Calculated properties

When Sc15MnC8 (P3m1) is calculated with r2SCAN meta-GGA, the unit cell volume is 423.6 Å³ and the number of atoms in the cell is 24.
When Hf5Zr (P-62m) is calculated with r2SCAN meta-GGA, the unit cell volume (Z = 1) is 135.3 Å³.
We ran r2SCAN meta-GGA on Fe6AlGe (P4/mmm) and found that its unit cell volume is 97.24 Å³ and its number of formula units Z is 1.
When Nb6Si3S3Te2Se (P31m) is calculated with r2SCAN+D3(BJ), the unit cell volume (15 atoms) is 305.7 Å³.
When Ni2SnO4 (Fd-3m) is calculated with MACE-MPA-0 (machine-learned potential) (remark: not the ground state), the unit cell volume is 638.6 Å³ and the number of atoms in the cell is 56.
When VSi (P2_13) is calculated with r2SCAN meta-GGA, the unit cell volume is 104.6 Å³ and the number of atoms in the cell is 8.
When MgMnMo2O8 (P2) is calculated with DFT (PBEsol), the unit cell volume (Z = 1) is 130.1 Å³.
When Ti4AuAsC2 (P-6m2) is calculated with r2SCAN meta-GGA, the unit cell volume (Z = 1) is 108.9 Å³.
When PZT 50/50 (P4mm) is calculated with SCAN, the unit cell volume is 135.9 Å³ and the number of atoms in the cell is 10.
We ran r2SCAN+rVV10 on fluorite-type PtSn2 and found that its unit cell volume is 269.1 Å³ and its number of atoms in the cell is 12.
When Be2Sn2BiSb3 (C2) is calculated with r2SCAN meta-GGA, the unit cell volume is 461.1 Å³ and the number of atoms in the cell is 16.
We ran DFT (PBEsol) on Fe2PtCo6 (C2/m) and found that its unit cell volume is 201.2 Å³ and its number of formula units Z is 2.
When RbKTe3 (Cmc2_1) is calculated with r2SCAN meta-GGA, the unit cell volume is 805.8 Å³ and the number of formula units Z is 4.
When copper gallium oxide (P4/mmm) is calculated with MACE-MPA-0 (machine-learned potential), the unit cell volume (4 atoms) is 41.89 Å³.
When Cs4BiSbCl12 (R-3m) is calculated with r2SCAN+rVV10, the unit cell volume (hexagonal axes) is 1684 Å³ and the number of formula units Z is 3.
When W4Pd5Pt3 (C2) is calculated with EAM (force field), the unit cell volume (24 atoms) is 385.7 Å³.
When bismuth oxide (P-42_1c) is calculated with r2SCAN meta-GGA, the unit cell volume is 347.4 Å³ and the number of atoms in the cell is 20.
We ran r2SCAN meta-GGA on strontium dialuminate (C2/c) and found that its unit cell volume (48 atoms) is 628.3 Å³.
When NiV2Se4 (P-3m1) is calculated with r2SCAN+rVV10, the unit cell volume (Z = 1) is 132.8 Å³.
We ran DFT (PBEsol) on Ba4BiI5 (Immm) and found that its unit cell volume is 942.0 Å³ and its number of atoms in the cell is 20.
When Pb2Bi2HgSe5 (R-3m) is calculated with r2SCAN meta-GGA, the unit cell volume (hexagonal axes, 30 atoms) is 918.0 Å³ and the volume per atom is 30.60 Å³.
When In2PAs (Cm) is calculated with PET-OMat-S+D3(BJ) (machine-learned potential), the unit cell volume is 216.4 Å³ and the number of formula units Z is 2.
We ran r2SCAN meta-GGA on Ca3Ag3Ga (C2/m) and found that its unit cell volume (28 atoms) is 703.4 Å³ and its volume per atom is 25.12 Å³.
We ran r2SCAN meta-GGA on tantalum pentoxide (Pmmn) and found that its unit cell volume is 193.3 Å³ and its number of formula units Z is 2.